revTPSS run on YZnGa (P63mc) finished: volumetric mass density = 6.36 g/cm3, total density of states (TDOS) at E_F = 0.16 per eV per atom
r²SCAN+rVV10 run on YAu₃P₂ (Cm) finished: volumetric mass density = 9.75 g/cm3, energy relative to competing phases = 86 meV atom⁻¹, E_coh = 4.39 eV/atom, total density of states (TDOS) at E_F = 0.24 per eV per atom
r²SCAN+rVV10 run on La₅RuPb₂ (Pbam) finished: volumetric mass density = 7.88 g/cm3, energy relative to competing phases = -34 meV atom⁻¹, E_coh = 4.90 eV/atom, total density of states (TDOS) at E_F = 0.84 per eV per atom
r2SCAN run on Sr₂Pt₃O₈ (C2/m) finished: volumetric mass density = 8.02 g/cm3, energy relative to competing phases = -18 meV atom⁻¹, E_coh = 4.83 eV/atom
r2SCAN run on In₁₃P₁₁S₃ (P3) finished: volumetric mass density = 4.52 g/cm3, energy relative to competing phases = 22 meV atom⁻¹, E_coh = 3.29 eV/atom
r²SCAN+rVV10 run on InSn₂Sb (Pmmn) finished: volumetric mass density = 5.63 g/cm3, energy relative to competing phases = 45 meV atom⁻¹, E_coh = 3.15 eV/atom, total density of states (TDOS) at E_F = 0.01 per eV per atom
r²SCAN+rVV10 run on glassy In–Ga–Ge–O (17.1 at.% In, 10.6 at.% Ga, 10.2 at.% Ge and 62 at.% O) (remark: a learned potential made the glass) finished: specific mass = 5.76 g/cm3
r²SCAN+U run on CuSiO₃ (copper metasilicate) (Pnma) finished: volumetric mass density = 4.49 g/cm3, energy relative to competing phases = 89 meV atom⁻¹
r2SCAN run on a-Co₀.₃₈Ni₀.₃₂B₀.₃ (remark: a learned potential made the glass) finished: specific mass = 8.05 g/cm3
r2SCAN run on GaAl2BP4 (Pm) finished: volumetric mass density = 2.971 g/cm3, mean nearest-neighbor separation = 2.183 Å, lattice parameter a = 5.285 Å, unit-cell parameter b = 3.675 Å, c-axis lattice parameter = 7.435 Å, β (conventional cell) = 90.11 °
r2SCAN run on MnGe (manganese monogermanide) (P6/mmm) finished: volumetric mass density = 6.96 g/cm3, energy relative to competing phases = 56 meV atom⁻¹, E_coh = 3.65 eV/atom, total density of states (TDOS) at E_F = 0.30 per eV per atom
r2SCAN run on hexagonal MnNiGe finished: volumetric mass density = 7.89 g/cm3, E_coh = 4.21 eV/atom, total density of states (TDOS) at E_F = 0.306 per eV per atom
r2SCAN run on CuBe₂AlS₄ (I4̄) finished: volumetric mass density = 3.02 g/cm3, energy relative to competing phases = 17 meV atom⁻¹, E_coh = 4.44 eV/atom
r²SCAN+rVV10 run on PtHfTeSe₆ (P3̄m1) finished: volumetric mass density = 7.36 g/cm3, energy relative to competing phases = 22 meV atom⁻¹, E_coh = 4.15 eV/atom, total density of states (TDOS) at E_F = 0.05 per eV per atom
r²SCAN+U run on La₃MoO₇ (Pmn2₁) finished: volumetric mass density = 6.33 g/cm3
r²SCAN+rVV10 run on SrCaZn₃ (Cmcm) finished: volumetric mass density = 4.29 g/cm3, energy relative to competing phases = 28 meV atom⁻¹, E_coh = 2.07 eV/atom, total density of states (TDOS) at E_F = 0.72 per eV per atom